- K(110) on KTaO3(110) (cubic perovskite structure): r²SCAN+rVV10 (remark: this method failed a lab check: a work of adhesion's change between two substrates) work of separation 0.790 J/m², work of adhesion (at most twice the metal's surface energy) 0.265 J/m², contact angle 0 degrees
- tetragonal HgI2(001)/orthorhombic Ca2Sn(100) stack: r²SCAN+rVV10 work of separation 1.32 J/m², shortest distance across 3.04 Å, interface dipole 2.05 eV